DFT results

According to DFT (r2SCAN), the 121Sb Mössbauer parameters of IrSb2 [P2_1/c, No. 14] has a mean isomer shift against InSb of 0.29 mm/s. According to r²SCAN+rVV10, the 121Sb Mössbauer parameters of Ag6Sr3Sb5 [Pmmn, No. 59] has a mean isomer shift against InSb of 0.32 mm/s. According to DFT (r2SCAN), the 121Sb Mössbauer parameters of ordered Hf0.25Zr0.75Sb [P3m1, No. 156] has a mean isomer shift against InSb of 1.70 mm/s. At the r²SCAN+rVV10 level, the 121Sb Mössbauer parameters of β-Sb2Te3 shows a mean isomer shift against InSb of -5.11 mm/s. At the DFT (r2SCAN) level, the 121Sb Mössbauer parameters of NiFeZr2Sb2 [R3m, No. 160] shows a mean isomer shift against InSb of 2.75 mm/s. At the r²SCAN+rVV10 level, the 121Sb Mössbauer parameters of MgSb3 [Cmcm, No. 63] shows a mean isomer shift against InSb of -1.81 mm/s. According to r²SCAN+rVV10, the 121Sb Mössbauer spectrum of Ba2InSb2 [Cmc21] has a mean isomer shift against InSb of 0.19 mm/s. At the r²SCAN+rVV10 level, the 121Sb Mössbauer spectrum of Ba2MgAl2Sb4 [C2/m] shows a mean isomer shift against InSb of 0.86 mm/s. At the r²SCAN+rVV10 level, the 121Sb Mössbauer parameters of AgSrSb2 [P4/nmm, No. 129] shows a mean isomer shift against InSb of -0.68 mm/s. At the r²SCAN+rVV10 level, the 121Sb Mössbauer parameters of GaSr3Sb3 [Cmce, No. 64] shows a mean isomer shift against InSb of 1.00 mm/s. At the r²SCAN+rVV10 level, the 121Sb Mössbauer parameters of PuSb2 [Cmce, No. 64] shows a mean isomer shift against InSb of -0.43 mm/s.